First-principles data

Li4RaSb2 (space group R-3m), +1% biaxial strain in the (0001) plane; HSEsol; lowest optical phonon at the zone centre (negative if imaginary): 60.69 cm⁻¹
Mn2FeAl3 (space group P4/mmm); DFT-r2SCAN (remark: doubtful); lowest optical phonon at the zone centre (negative if imaginary): 147.2 cm⁻¹